{"formula": "HfNbSi2C4", "sg": "Pm", "case": "1 + 1 superlattice", "xc": "PBEsol+DMFT", "electronic specific-heat coefficient γ [mJ/(mol K²)]": 5.760}
{"formula": "rhombohedral Zr2CrFe3", "sg": "R-3m", "xc": "PBEsol+DMFT", "remark": "not the ground state", "electronic specific-heat coefficient γ [mJ/(mol K²)]": 68.16}
{"formula": "NbCo2", "sg": "P63/mmc", "case": "+0.8% biaxial strain in the (0001) plane", "measured": "unstrained NbCo2 (MgCu2 type, Fd-3m): Sommerfeld coefficient = 18.9 mJ/(mol K²)", "xc": "PBEsol+DMFT", "electronic specific-heat coefficient γ [mJ/(mol K²)]": 17.001}
{"formula": "cubic IrNiCuAl", "sg": "F-43m", "xc": "PBEsol+DMFT", "electronic specific-heat coefficient γ [mJ/(mol K²)]": 5.664}
{"formula": "VCrN", "sg": "P-31m", "xc": "PBEsol+DMFT", "electronic specific-heat coefficient γ [mJ/(mol K²)]": 10.935}
{"formula": "rhombohedral YCuO3", "sg": "R-3c", "xc": "PBEsol+DMFT", "electronic specific-heat coefficient γ [mJ/(mol K²)]": 4.095}
{"formula": "TiNbMoZn", "sg": "P4mm", "xc": "PBEsol+DMFT", "electronic specific-heat coefficient γ [mJ/(mol K²)]": 9.420}
{"formula": "orthorhombic HfCo5", "sg": "Cmmm", "xc": "PBEsol+DMFT", "electronic specific-heat coefficient γ [mJ/(mol K²)]": 66.84}
{"formula": "monoclinic ZrVMo2N4", "sg": "P2/m", "case": "ordered, space group P2/m, 67% unlike pairs", "xc": "PBEsol+DMFT", "electronic specific-heat coefficient γ [mJ/(mol K²)]": 10.992}
{"formula": "MgCoIr2B", "sg": "P4/mmm", "xc": "PBEsol+DMFT", "electronic specific-heat coefficient γ [mJ/(mol K²)]": 15.325}
{"formula": "trigonal HfVZr3S10", "sg": "P3m1", "xc": "PBEsol+DMFT", "electronic specific-heat coefficient γ [mJ/(mol K²)]": 64.83}
{"formula": "tetragonal NiCu4(110)", "sg": "I4/m", "case": "7.9-Å-thick slab", "xc": "PBEsol+DMFT", "electronic specific-heat coefficient γ [mJ/(mol K²)]": 7.915}
{"formula": "tetragonal Zr2TiSi2", "sg": "P4/mbm", "xc": "PBEsol+DMFT", "electronic specific-heat coefficient γ [mJ/(mol K²)]": 14.545}
{"formula": "In4Co4BiSb3", "sg": "P-43m", "xc": "PBEsol+DMFT", "electronic specific-heat coefficient γ [mJ/(mol K²)]": 16.97}
{"formula": "CrRh3", "sg": "Pm-3m", "case": "(311) surface, 4.5 Å film", "xc": "PBEsol+DMFT", "electronic specific-heat coefficient γ [mJ/(mol K²)]": 19.676}
{"formula": "tetragonal Sc2FeGa4Sn2", "sg": "I4/mmm", "case": "under biaxial strain of -0.75% in the (001) plane", "xc": "PBEsol+DMFT", "electronic specific-heat coefficient γ [mJ/(mol K²)]": 6.174}